First-principles data

Formula  Functional  Remark  Result
bilayer NbSe2Br2  r2SCAN+rVV10  this method failed a lab check: work of separation  separation work 0.233 J/m²
SrMg2As2(0001) (P-3m1) grown on WSe2(0001) (P63/mmc)  r2SCAN+rVV10  -  interface separation energy 0.388 J/m²; closest atomic contact across the interface 3.01 angstrom; interface dipole (ID) -0.0959 eV
P21/c Pt5Se4(001) on P63/m Nb3S4(10-10)  r2SCAN+rVV10  -  interface separation energy 1.57 J/m²; closest atomic contact across the interface 2.36 angstrom; ΔΦ (film relative to the substrate) 1.81 eV
P63mc BeO(10-10) on R-3m LaCuO2(11-20), fit 2  r2SCAN+rVV10  -  interface separation energy 1.01 J/m²; closest atomic contact across the interface 1.59 angstrom; interface dipole (ID) 1.66 eV
CdTe(110) (F-43m) grown on Ag2SiS3(001) (P21/c), fit 2  r2SCAN+rVV10  -  interface separation energy 0.321 J/m²; closest atomic contact across the interface 2.59 angstrom; interface dipole (ID) -0.454 eV
MgTe2(110) (Pa-3) grown on BaTiO3(11-20) (R3m), fit 2  r2SCAN+rVV10  -  interface separation energy 0.949 J/m²; closest atomic contact across the interface 1.93 angstrom; interface dipole (ID) 1.02 eV
ZnPtF6(01-12) (R-3) grown on SiC(110) (F-43m)  r2SCAN+rVV10  -  interface separation energy 2.73 J/m²; closest atomic contact across the interface 1.44 angstrom; interface dipole (ID) 1.93 eV
Ag2SeO4(011) (Fddd) grown on ZnFe2O4(110) (Fd-3m)  r2SCAN+rVV10  -  interface separation energy 1.11 J/m²; closest atomic contact across the interface 1.96 angstrom; interface dipole (ID) -0.48 eV
P42/mnm FeF2(001) on Cmce Ba5Sb4(001)  r2SCAN+rVV10  -  interface separation energy 1.12 J/m²; closest atomic contact across the interface 2.55 angstrom; interface dipole (ID) 1.20 eV
Pt(111) on TiO2(101) (rutile structure)  r2SCAN+rVV10  this method failed a lab check: a work of adhesion's change between two substrates  work of interfacial separation per unit area 1.06 J/m²; adhesion work (no more than twice the surface energy of the metal) 1.06 J/m²; wetting angle θ 120 °
Bi2S3(100) (Pnma) grown on CdTe(110) (F-43m)  r2SCAN+rVV10  -  interface separation energy 0.218 J/m²; closest atomic contact across the interface 2.71 angstrom; interface dipole (ID) -0.162 eV
TiS3(10-1) (P21/m) grown on ZrSe3(001) (P21/m)  r2SCAN+rVV10  -  interface separation energy 0.30 J/m²; closest atomic contact across the interface 3.36 angstrom; interface dipole (ID) 0.12 eV